Simulation summary

PET-OMAD-S (machine-learned potential) run on TaAl5 in Amm2, No. 38 finished: volume of the conventional unit cell = 193.8 Å³, number of atoms in the cell = 12, volume per atom = 16.15 Å³
DFT (r2SCAN) run on MgS in P4_2/mnm, No. 136 finished: unit cell volume = 188.2 Å³, number of formula units Z = 4, volume per atom = 23.53 Å³
DFT (r2SCAN) run on Sc8InSe6S6 in C2/m, No. 12 finished: unit cell volume = 937.0 Å³, number of formula units Z = 2, volume per atom = 22.31 Å³
DFT (r2SCAN) run on W2O5 in P-1 finished: unit-cell volume = 162.7 Å³, number of formula units Z = 2, volume per atom = 11.62 Å³
hybrid DFT (HSE06) run on KLaRe2O6 in Pmn2_1, No. 31 finished: volume of the unit cell (20 atoms) = 247.8 Å³
mBEEF run on CaTa2Ru3 in P4/mmm, No. 123 finished: volume of the conventional unit cell (Z = 1) = 102.5 Å³
r2SCAN+U+rVV10 run on NiNbF8 in C2/m, No. 12 finished: volume of the unit cell = 244.8 Å³, number of formula units Z = 2
r2SCAN+rVV10 run on TlBaBiTeO6 in P4/nmm finished: unit cell volume = 305.0 Å³, number of formula units Z = 2
DFT (r2SCAN) run on Na3Mn2S4 in C2, No. 5 finished: unit cell volume (Z = 2) = 416.3 Å³
MACE-MPA-0 (machine-learned potential) run on ScHfRuNi in F-43m, No. 216 finished: unit cell volume (Z = 4) = 262.0 Å³
DFT (r2SCAN) run on TaNb3Se8 in P2/m, No. 10 finished: unit cell volume = 269.7 Å³, number of atoms in the cell = 12, volume per atom = 22.47 Å³
DFT (r2SCAN) run on Pb3SnSTe3 in R3m, No. 160 finished: unit cell volume (hexagonal axes, 24 atoms) = 771.6 Å³
hybrid DFT (HSE06) run on LuTi2Al2Ga2 in Imm2 finished: cell volume V (Z = 2) = 246.0 Å³, volume per atom = 17.57 Å³
r2SCAN+U run on Ba2V3O9·H2O in Cm finished: cell volume (34 atoms) = 466.8 Å³
DFT-PBEsol run on TaW2Cu in F-43m, No. 216 finished: cell volume V (16 atoms) = 244.4 Å³, volume per atom = 15.27 Å³
hybrid DFT (HSE06) run on PbAu2SiSe4 in I222, No. 23 finished: unit cell volume (16 atoms) = 454.5 Å³
DFT-PBEsol run on LaCu2Si2 in I4/mmm finished: unit cell volume = 165.8 Å³, number of atoms in the cell = 10
PET-MAD-S 1.6 (machine-learned potential) run on LaIn2 in P6_3/mmc, No. 194 (remark: doubtful: it relaxed to a cell whose proportions differ from the given one's by over 8%) finished: volume of the unit cell = 166.9 Å³, number of atoms in the cell = 6, volume per atom = 27.81 Å³
DFT-PBEsol run on CrFeAl in I4mm, No. 107 finished: unit cell volume (6 atoms) = 68.49 Å³, volume per atom = 11.41 Å³
DFT-PBEsol run on Cs2TaBr4I2 in I4/mmm, No. 139 finished: cell volume = 649.0 Å³, number of atoms in the cell = 18, volume per atom = 36.05 Å³
hybrid DFT (HSE06) run on CaIn2S3O in Cm finished: volume of the unit cell = 296.9 Å³, number of atoms in the cell = 14
DFT (r2SCAN) run on Sr4Hf3TiO12 in P-1, No. 2 finished: volume of the unit cell = 264.6 Å³, number of atoms in the cell = 20
DFT-PBEsol run on Pb2SnS2Te in P-3m1, No. 164 finished: unit cell volume (6 atoms) = 164.0 Å³
DFT-PBEsol run on Ir3Au in R-3m, No. 166 finished: volume of the conventional unit cell (hexagonal axes, Z = 3) = 176.9 Å³